First-principles data

Compound  Space group  Method  Unit cell volume (hexagonal axes) [Å³]  Number of atoms in the cell  Volume per atom [Å³]
Nb2 W5  R3̄m, rhombohedral  r²SCAN  344.8  21  16.42